Simulation summary

We ran r²SCAN on a learned potential's paths on diffusion of interstitial sulfur in rocksalt magnesium sulphide (#225) (path: the easiest) and found that its activation barrier for hopping is 0.25 eV.